1. Cs2SnH6 in P-3m1, #164: HSE06 elastic constant C13 5.56 GPa, elastic constant C33 15.66 GPa, elastic constant C44 7.08 GPa, Poisson's ratio (Hill average) 0.231, longitudinal speed of sound in a polycrystal 2.488 km/s, transverse speed of sound in a polycrystal 1.471 km/s
2. ZrCrAlC in P-6m2, #187: PBEsol elastic constant C13 87.04 GPa, elastic constant C33 252.5 GPa, elastic constant C44 96.64 GPa, largest spin moment on one atom 1.201 μB, Poisson's ratio (Hill average) 0.230, longitudinal speed of sound in a polycrystal 6.559 km/s
3. BaMgPd2 in R-3m: PBEsol elastic constant C13 22.41 GPa, elastic constant C33 73.76 GPa, elastic constant C44 14.93 GPa, Poisson's ratio (Hill average) 0.280, longitudinal speed of sound in a polycrystal 3.373 km/s, transverse speed of sound in a polycrystal 1.866 km/s
4. Ag2AlIn in R3m, #160: PBEsol elastic constant C13 55.58 GPa, elastic constant C33 110.2 GPa, elastic constant C44 14.95 GPa, Drude plasma energy (mean over directions) 7.769 eV, Drude plasma energy (in the basal plane) 8.026 eV, Drude plasma energy (along c) 7.229 eV
5. MoPt2Au in P4/mmm, #123: HSE12s elastic constant C13 186.4 GPa, elastic constant C33 302.5 GPa, elastic constant C44 82.01 GPa, Poisson's ratio (Hill average) 0.342, longitudinal speed of sound in a polycrystal 4.311 km/s, transverse speed of sound in a polycrystal 2.113 km/s
6. MoRh2Zn in P4/mmm, #123: HSE06 elastic constant C13 178.6 GPa, elastic constant C33 303.8 GPa, elastic constant C44 145.1 GPa, Poisson's ratio (Hill average) 0.285, longitudinal speed of sound in a polycrystal 5.952 km/s, transverse speed of sound in a polycrystal 3.265 km/s
7. Ba2SrAg in P4mm: PBEsol elastic constant C13 8.46 GPa, elastic constant C33 27.57 GPa, elastic constant C44 9.51 GPa, Drude plasma energy (mean over directions) 2.575 eV, Drude plasma energy (in the basal plane) 2.573 eV, Drude plasma energy (along c) 2.578 eV
8. K2ScH5 in P4/mmm, #123: r2SCAN elastic constant C13 5.25 GPa, elastic constant C33 62.45 GPa, elastic constant C44 7.00 GPa, Poisson's ratio (Hill average) 0.250, longitudinal speed of sound in a polycrystal 4.533 km/s, transverse speed of sound in a polycrystal 2.619 km/s
9. Hf8FeCoZn2 in I4/mmm: r2SCAN elastic constant C13 93.78 GPa, elastic constant C33 171.2 GPa, elastic constant C44 77.00 GPa, largest spin moment on one atom 1.312 μB, Poisson's ratio (Hill average) 0.281, longitudinal speed of sound in a polycrystal 4.092 km/s
10. GaAlTe2 in P-6m2, #187: rev-vdW-DF2 elastic constant C13 9.42 GPa, elastic constant C33 27.31 GPa, elastic constant C44 9.26 GPa, Poisson's ratio (Hill average) 0.236
11. TiMnIrCu in P42/mmc: r2SCAN (remark: doubtful) elastic constant C13 162.2 GPa, elastic constant C33 275.5 GPa, elastic constant C44 114.3 GPa, largest spin moment on one atom 3.561 μB, Poisson's ratio (Hill average) 0.305, longitudinal speed of sound in a polycrystal 5.058 km/s
12. Sc2AsSe in P4/mmm, #123: LDA elastic constant C13 27.63 GPa, elastic constant C33 248.9 GPa, elastic constant C44 44.27 GPa, Poisson's ratio (Hill average) 0.241, longitudinal speed of sound in a polycrystal 5.885 km/s, transverse speed of sound in a polycrystal 3.439 km/s
13. Na2AlGaTe4 in I-42m, #121: WC elastic constant C13 11.27 GPa, elastic constant C33 77.24 GPa, elastic constant C44 12.32 GPa, Poisson's ratio (Hill average) 0.323
14. Hf2PtS3Se3 in P3m1, #156: r2SCAN+rVV10 elastic constant C13 12.65 GPa, elastic constant C33 35.79 GPa, elastic constant C44 14.28 GPa, Poisson's ratio (Hill average) 0.211
15. BeCd2STe2 in I-4m2, #119: PBEsol elastic constant C13 44.58 GPa, elastic constant C33 76.71 GPa, elastic constant C44 27.76 GPa, Poisson's ratio (Hill average) 0.325, longitudinal speed of sound in a polycrystal 3.883 km/s, transverse speed of sound in a polycrystal 1.976 km/s
16. TaCuZn2 in P4/mmm, #123: HSE06 elastic constant C13 102.8 GPa, elastic constant C33 161.7 GPa, elastic constant C44 107.3 GPa, Poisson's ratio (Hill average) 0.283, longitudinal speed of sound in a polycrystal 4.575 km/s, transverse speed of sound in a polycrystal 2.515 km/s